Simulation summary

- P63/mmc Pm(0001) on Fm-3m Ir(111): r2SCAN+rVV10 work of separation 4.49 J/m², shortest distance across 2.60 Å, contact potential -2.33 eV
- TaSi2(10-11) (P6_422) on a GaN(110) (F-43m) substrate: r2SCAN+rVV10 (remark: this method failed a lab check: work of separation) work of separation 2.54 J/m²
- P63/mmc Pt2B(0001) on Fd-3m YRh2(111): r2SCAN+rVV10 work of separation 4.96 J/m², shortest distance across 2.74 Å, contact potential 2.02 eV
- Ag(111) bonded to LiTaO3(10−10): r2SCAN+rVV10 (remark: this method failed a lab check: a work of adhesion's change between two substrates) work of separation 0.620 J/m², work of adhesion (at most twice the metal's surface energy) 0.625 J/m², contact angle 120 degrees
- I-42m Cu2CdSnTe4(101) on Pnma CsPbBr3(010): r2SCAN+rVV10 work of separation 0.37 J/m², shortest distance across 2.43 Å, interface dipole 0.28 eV
- Fm-3m Ni(100) on Fm-3m SrO(100): r2SCAN+rVV10 (remark: this method failed a lab check: work of separation) work of separation 1.31 J/m²
- BaGeO3(001) (P2_12_12_1) on a CaSe(100) (Fm-3m) substrate: r2SCAN+rVV10 work of separation 0.58 J/m², shortest distance across 2.34 Å, interface dipole -1.25 eV
- GdNbO4(110) (C2/c) on a BiTaO4(100) (Pnna) substrate: r2SCAN+rVV10 work of separation 1.37 J/m², shortest distance across 2.33 Å, interface dipole -0.982 eV
- ZrNi3(0001) (P6_3/mmc) on an YZn(111) (Pm-3m) substrate: r2SCAN+rVV10 work of separation 3.81 J/m², shortest distance across 2.43 Å, contact potential 0.86 eV
- KBr(100) (Fm-3m) on an InGaO3(10-12) (P6_3/mmc) substrate: r2SCAN+rVV10 work of separation 0.43 J/m², shortest distance across 2.61 Å, interface dipole -1.34 eV
- Pmc21 ScAlN2(010) [wurtzite (10-10)] on Cc BiScO3(010): r2SCAN+rVV10 work of separation 1.80 J/m², shortest distance across 2.00 Å
- La(001) bonded to Al-terminated Ti2AlC(0001): r2SCAN+rVV10 work of separation 2.17 J/m², work of adhesion (at most twice the metal's surface energy) 1.68 J/m², contact angle 0 degrees, spacing 2.38 Å
- NaF(100) (Fm-3m) on a LiO(10-10) (P6_3/mmc) substrate, coincidence cell 3: r2SCAN+rVV10 work of separation 0.561 J/m², shortest distance across 1.79 Å, interface dipole 0.211 eV
- SrTiO3(100) (Pm-3m) on a SnO(001) (P4/nmm) substrate: r2SCAN+rVV10 work of separation 0.55 J/m², shortest distance across 3.11 Å, interface dipole 0.86 eV
- LaGa2(0001) (P6/mmm) on a ZrSe2(0001) (P-3m1) substrate: r2SCAN+rVV10 (remark: this method failed a lab check: work of separation) work of separation 1.93 J/m²
- ZrTe2(0001) (P-3m1) on a SiO2(001) (I-42d) substrate: r2SCAN+rVV10 (remark: this method failed a lab check: work of separation) work of separation 0.49 J/m²
- P63/mmc AuSn(0001) on Fm-3m TaN(100), fit 2: r2SCAN+rVV10 work of separation 1.55 J/m², shortest distance across 2.68 Å, contact potential 1.29 eV
- BAs(110) (F-43m) on an Ag2MoO4(110) (Fd-3m) substrate: r2SCAN+rVV10 work of separation 1.52 J/m², shortest distance across 1.42 Å, interface dipole 0.254 eV
- BaNbO3(100) (Pm-3m) on a BaMoO3(100) (Pm-3m) substrate: r2SCAN+rVV10 work of separation 3.20 J/m², shortest distance across 2.07 Å, contact potential -0.805 eV
- NbGa3(001) (I4/mmm) on an Al(100) (Fm-3m) substrate: r2SCAN+rVV10 work of separation 2.82 J/m², shortest distance across 2.58 Å, contact potential -0.00234 eV
- V(110) on CaZrO3(001) (orthorhombic perovskite structure): r2SCAN+rVV10 (remark: this method failed a lab check: a work of adhesion's change between two substrates) work of separation 2.57 J/m², work of adhesion (at most twice the metal's surface energy) 2.57 J/m², contact angle 97.0 degrees
- GaAs(110) (F-43m) on an AlGa3N4(010) (Cm) [wurtzite (11-20)] substrate: r2SCAN+rVV10 work of separation 1.09 J/m², shortest distance across 1.93 Å, interface dipole 0.00 eV
- Pm-3n W(110) on P21/m ZrS3(001): r2SCAN+rVV10 (remark: this method failed a lab check: work of separation) work of separation 3.49 J/m²
- CuAl(10-1) (C2/m) on a HfSi2(010) (Cmcm) substrate: r2SCAN+rVV10 work of separation 2.99 J/m², shortest distance across 2.36 Å, contact potential 0.10 eV